Calculated properties

Ca5Au6 (space group Immm) / DFT (r2SCAN) / formation energy from the elements -0.7 eV per atom
Pb2Sc2STe4 (space group R3m) / r2SCAN+rVV10 / formation energy from the elements -1.0 eV per atom
SrPtIn6 (space group P4/mmm) / DFT (r2SCAN) / formation energy from the elements -0.5 eV per atom
Ni3In2Sb (space group P-6m2) / DFT (r2SCAN) / formation energy from the elements -0.2 eV per atom
Pd7CuAg4 (space group P-3m1) / DFT (r2SCAN) / formation energy from the elements -0.1 eV per atom
Ni9AuSn2 (space group P4/mmm) / DFT (r2SCAN) (remark: doubtful) / formation energy from the elements 0.0 eV per atom
C12H11N3O2 (space group P-1) / r2SCAN+rVV10 / formation energy from the elements -0.1 eV per atom
BaMg2P2O8 (space group P-3) / DFT (r2SCAN) / formation energy from the elements -3.0 eV per atom
Co3Zn2Ge (space group P-3m1) / DFT (r2SCAN) / formation energy from the elements 0.0 eV per atom
BiVO4 (space group Pbcn) / DFT (r2SCAN) / formation energy from the elements -2.1 eV per atom
YPtZn3 (space group P21/m) / DFT (r2SCAN) / formation energy from the elements -0.6 eV per atom
MgCu2Zn4 (space group I4/mmm) / hybrid DFT (HSE06) (remark: doubtful: it includes the strain energy of another functional's geometry) / formation energy from the elements -0.1 eV per atom
Pt4PbGe6P6 (space group R-3) / DFT-PBEsol / formation energy from the elements -0.5 eV per atom
W9Si34 (space group C2/m), no spin / DFT (r2SCAN) / formation energy from the elements 0.1 eV per atom
Cs2RbInCl4 (space group P2/m) / r2SCAN+rVV10 / formation energy from the elements -1.9 eV per atom
ordered In0.75Ga0.25Sb (space group I-42m) / r2SCAN+rVV10 / formation energy from the elements -0.2 eV per atom
TaPt7 (space group Fm-3m) / DFT-PBEsol / formation energy from the elements -0.3 eV per atom
Bi14Mo5O36 (space group C2) / DFT (r2SCAN) / formation energy from the elements -1.7 eV per atom
Ir3Ge7 (space group Im-3m) / DFT (r2SCAN) / formation energy from the elements -0.2 eV per atom
Sc0.75La0.25Pd3 (space group Pm-3m), chemically disordered alloy / DFT (r2SCAN) / formation energy from the elements -0.8 eV per atom
ZrPd4Au4 (space group I4/mmm) / DFT (r2SCAN) / formation energy from the elements -0.4 eV per atom
chalcopyrite In0.5Ga0.5Sb / DFT (r2SCAN) / formation energy from the elements -0.2 eV per atom
La2Ir (space group Pnma) / DFT (r2SCAN) / formation energy from the elements -0.7 eV per atom
HfGe2N4 (space group P-3m1) / r2SCAN+rVV10 / formation energy from the elements -0.7 eV per atom
NiSiP2 (space group P-4m2) / RPA@r2SCAN / formation energy from the elements -0.2 eV per atom
TlCu6O8I (space group Fm-3m) / DFT (r2SCAN) / formation energy from the elements -0.7 eV per atom
Zn2BN2Cl (space group C2/c) / DFT-PBEsol / formation energy from the elements -0.6 eV per atom
Rb4IrS4 (space group C2/m) / vdW-DF-cx (remark: not the ground state; doubtful: it includes the strain energy of another functional's geometry) / formation energy from the elements -0.9 eV per atom
CeIn2 (space group Cmmm) / hybrid DFT (HSE06) / formation energy from the elements -0.8 eV per atom
Ru2O5 (space group C2/c) / DFT (r2SCAN) / formation energy from the elements -1.0 eV per atom
Sr3YIrO6 (space group R-3c) / DFT (r2SCAN) / formation energy from the elements -2.8 eV per atom
V9CN8 (space group P-6m2) / DFT (r2SCAN) / formation energy from the elements -1.2 eV per atom